DFT results

formula	space group	theory	remark	result
BaCu<sub>2</sub>Se<sub>2</sub>	P-3m1	GAM	-	volume of the conventional unit cell 127.2 Å³; number of formula units Z 1; volume per atom 25.43 Å³
CoPd	Pm	PBEsol	-	conventional cell volume 101.8 Å³; number of atoms in the cell 8
Nb<sub>4</sub>Pt	C2/m	r2SCAN	-	conventional cell volume 172.4 Å³; number of atoms in the cell 10
Cu<sub>2</sub>P	Fm-3m	r2SCAN	-	conventional cell volume 161.5 Å³; number of formula units Z 4
lanthanum cobalt oxide	P-1	HSE06	-	unit cell volume (10 atoms) 113.2 Å³
TiNb<sub>2</sub>RuN<sub>4</sub>	P-3m1	r2SCAN+SOC	-	unit cell volume (Z = 1) 82.82 Å³; volume per atom 10.35 Å³
Ba3Ta2O7	Cmmm	r2SCAN+rVV10	-	unit cell volume 439.0 Å³; number of formula units Z 2; volume per atom 18.29 Å³
double perovskite barium manganese tungstate	-	HSE06	-	unit cell volume 551.6 Å³; number of formula units Z 4; volume per atom 13.79 Å³
CaLaTi<sub>2</sub>O<sub>6</sub>	R32	SevenNet-l3i5 (machine-learned potential)	-	conventional cell volume (hexagonal axes, Z = 3) 359.9 Å³
B3AlAs4	Amm2	r2SCAN	-	conventional cell volume 256.8 Å³; number of atoms in the cell 16
SrCu<sub>2</sub>Te<sub>2</sub>	Pnma	r2SCAN	-	unit-cell volume 492.0 Å³; number of formula units Z 4
Ca	Im-3m	MEAM (force field)	-	unit cell volume (2 atoms) 85.94 Å³
Rb<sub>2</sub>P<sub>2</sub>MnS<sub>6</sub>	P2<sub>1</sub>/c	r2SCAN	-	unit cell volume (22 atoms) 578.8 Å³; volume per atom 26.31 Å³
Ga<sub>2</sub>AlN<sub>3</sub>	P3m1	PBEsol	-	cell volume (Z = 1) 66.41 Å³; volume per atom 11.07 Å³
Cs<sub>4</sub>NaCuO<sub>2</sub>Se	P4/mmm	r2SCAN+rVV10	-	volume of the conventional unit cell 288.8 Å³; number of atoms in the cell 9; volume per atom 32.09 Å³
CuInGa4Se8	P-42m	r2SCAN	-	volume of the conventional unit cell 345.3 Å³; number of atoms in the cell 14
rock-salt ZrC	Fm-3m	LDA	-	cell volume 99.34 Å³; number of formula units Z 4
dicesium zinc tetrachloride	P2<sub>1</sub>/m	r2SCAN+rVV10	-	unit cell volume 451.5 Å³; number of atoms in the cell 14
Zr2O	P-3m1	SevenNet-l3i5 (machine-learned potential)	doubtful: it relaxed to a cell whose proportions differ from the given one's by over 8%	volume of the unit cell (3 atoms) 47.48 Å³
InGeO<sub>3</sub>	P-31m	r2SCAN	-	unit cell volume 145.9 Å³; number of formula units Z 2
Ti3S4Se2	P3m1	r2SCAN+D3(BJ)	-	volume of the conventional unit cell 185.9 Å³; number of atoms in the cell 9
K<sub>2</sub>LiYI<sub>6</sub>	Fm-3m	r2SCAN	-	cell volume (40 atoms) 1684 Å³
HfTiN<sub>2</sub>	Pmmn	MACE-MPA-0 (machine-learned potential)	-	unit cell volume (8 atoms) 85.86 Å³; volume per atom 10.73 Å³
Mn<sub>3</sub>Si<sub>6</sub>O<sub>16</sub>	P-1	r2SCAN+U+rVV10	-	unit-cell volume (50 atoms) 622.5 Å³